formula & space group & case & method & surface ionization potential (IP) [eV] & lab value \\
\hline
(110) Li4Sr3Si2N6 surface & C2/m & half a layer of Sr termination above N, from the bulk band edges & r2SCAN & 1.9 & - \\
copper indium selenide (CuIn2Se4) & Fd-3m & (310) surface plane & r2SCAN+rVV10 & 5.3 & - \\
(01-1) Te2O3F2 surface & P-1 & O termination above TeF, from the bulk band edges & HSE06 & 7.6 & - \\
(110) beta-Bi2Ti4O11 surface & - & Bi termination above O, from the bulk band edges & HSE06 & 6.8 & - \\
CuGaTeSe & Cc & (010) surface & r2SCAN+rVV10 & 5.1 & - \\
barium tantalum vanadium oxide (BaTa2V2O11) & R-3m & (0001) surface plane, half a layer of Ba termination above O, from the bulk band edges & r2SCAN & 5.6 & - \\
calcium tantalum oxide (CaTa4O11) & P6322 & (11-20) surface plane & r2SCAN & 7.4 & - \\
CdBe2Te3 & P42/mnm & (100) surface & r2SCAN+rVV10 & 5.7 & - \\
NaCu(SO4)F & C2/c & (100) surface, ending in O over O and NaCuSF, from the bulk band edges & HSE06 & 8.7 & - \\
(100) Te2SO7 surface & Pmn21 & O termination above Te, from the bulk band edges & r2SCAN+rVV10 & 7.1 & - \\
(100) VSbO5 surface & C2/c & O termination above O and VSbO, from the bulk band edges & HSE06 & 9.5 & - \\
(21-30) 6H-ZnS surface & - & ZnS termination above ZnS, from the bulk band edges & HSE06 & 6.9 & ZnS (phase not stated): surface ionisation energy = 7.5 eV (photothreshold) \\